Simulation summary

Compound & Symmetry & Method & Result \\
\hline
Ag1 Cu1 S3 Ti1 & P2_1/m & r²SCAN & Vzz(Ag) 4.52 ×10²¹ V/m²; (Vxx − Vyy)/Vzz at the Ag site 0.60; Vzz(Cu) -1.34 ×10²¹ V/m²; (Vxx − Vyy)/Vzz at the Cu site 0.15; Cu NQCC (absolute value) 7.14 MHz; highest NQR transition frequency for Cu 3.58 MHz \\
Ba1 Eu1 Mn1 S3 & Cmcm & r2SCAN+rVV10 & plasma energy ħω_p 0.49 eV; r.m.s. Fermi speed 1.05 ×10⁵ m/s; ρλ 281 ×10⁻¹⁶ Ω m²; min. plasma freq. 0.23 eV; maximum plasma frequency 0.59 eV; figure of merit ρλ along the optimal transport axis 157 ×10⁻¹⁶ Ω m² \\
chalcopyrite LiInTe2 & I-42d & r2SCAN + spin-orbit coupling & intrinsic conductivity normalised by the relaxation time τ at 900 K 0.00011 ×10¹⁸ per Ω m s \\
O8 Sn2 W3 & R3m & the study of doping limits (r2SCAN+rVV10, against HSE06's band edges) & EF − EV at the p-type doping limit 0.07 eV; n-type doping limit below the conduction band minimum 0.15 eV; minimum of the electron and hole doping limits 0.07 eV \\